DFT results

crystal; symmetry; functional; DOS within ~0.2 eV of EF [states/eV per atom]
ZrTiSi; P-62m; LDA; 0.714